Simulation summary

Formula; Space group; Functional; Result
Sr2S3O11; P1; r2SCAN; high-frequency dielectric constant 2.43
RhSbS; P2_13; r2SCAN; "high-frequency dielectric constant 17.71; lowest optical phonon frequency at Γ 112 1/cm; ω_max(Γ) with LO–TO splitting 345 1/cm; average polar-mode frequency ⟨ω⟩ 187 1/cm"
Rb2SrHfO4; I-4; r2SCAN; "high-frequency dielectric constant 2.78; lowest optical phonon frequency at Γ 49 1/cm; ω_max(Γ) with LO–TO splitting 727 1/cm"
lithium barium fluoride; Pm-3m; r2SCAN; "high-frequency dielectric constant 2.50; lowest optical phonon frequency at Γ 138 1/cm; ω_max(Γ) with LO–TO splitting 500 1/cm; average polar-mode frequency ⟨ω⟩ 146 1/cm"
Na2LiPS4; I-42m; r2SCAN; high-frequency dielectric constant 4.22
ZnCaTl2F6; Fm-3m; HSE06; "high-frequency dielectric constant 2.84; lowest optical phonon frequency at Γ 39 1/cm; ω_max(Γ) with LO–TO splitting 471 1/cm"
SnNaP; R3m; r2SCAN; "high-frequency dielectric constant 8.93; wavenumber of the softest optical phonon 94 1/cm; ω_max(Γ) with LO–TO splitting 325 1/cm; Na vibrational wavenumber (in phase with its own images) 124 1/cm"
Ba2B3S6I; R32; HSE06; "high-frequency dielectric constant 3.63; lowest optical phonon frequency at Γ 36 1/cm; ω_max(Γ) with LO–TO splitting 969 1/cm"